Simulation summary

crystal  symmetry  system  method  Seebeck coefficient at 600 K (doping 1e+18 per cm³) [μV/K]  Seebeck coefficient at 600 K (doping 1e+19 per cm³) [μV/K]  Seebeck coefficient at 600 K (doping 1e+20 per cm³) [μV/K]
Na2BO2(OH)  No. 62  electrons  HSE06+SOC  -500  -304  -129